Simulation summary

Hf3O12SiTi2 (space group I41/a, No. 88), element: Ti | r2SCAN, with a core hole | mean Ti 2p3/2 BE (with core hole): 455.08 eV | maximum Ti 2p3/2 BE difference between sites: 0.00 eV